DFT results

Crystal  Symmetry  Case  Theory  Result
TiAuIn  No. 194  -  r2SCAN  electron-phonon coupling constant λ 0.651; electron MFP at 300 K 2.456 nm
LaPd2Ge2  No. 139  -  r2SCAN  resistivity × MFP, worst axis 15.3 ×10⁻¹⁶ Ω m²
CaCoCuGe2  No. 119  -  r2SCAN + SOC  m_orb(Co) for M ∥ [110] 0.079 Bohr magnetons
m-LaNbO4  -  La interstitial, defect formation energy minimized over growth conditions  r2SCAN with HSE06 band edges  E_form at the VBM (q = +3) -5.93 eV; E_form at the VBM (q = +2) -2.41 eV